Simulation summary

We ran r²SCAN on the Co 2p XPS peak of CoTa₂ [I4/mcm] (reference: CoTe2, in space group 164) and found that its binding energy from the Fermi level is 778.48 eV, its binding energy shift is 0.42 eV, its initial state part of the shift is 0.54 eV and its screening part of the shift is -0.12 eV.